## CsBaVTe4 in P2_1/m
r2SCAN+rVV10 results
mean atoms-in-molecules (AIM) charge on Cs: 0.79 e
mean atoms-in-molecules (AIM) charge on Ba: 1.41 e
mean atoms-in-molecules (AIM) charge on V: 1.15 e
mean atoms-in-molecules (AIM) charge on Te: -0.84 e